{"formula": "RhReAs2Te2", "sg": "P21212, #18", "xc": "r2SCAN+rVV10", "unit cell volume [Å³]": 241.8, "number of atoms in the cell": 12}
{"formula": "LaScO2Se", "sg": "Cmcm, #63", "xc": "HSE06 hybrid DFT", "unit cell volume [Å³]": 360.5, "number of formula units Z": 4, "volume per atom [Å³]": 18.02}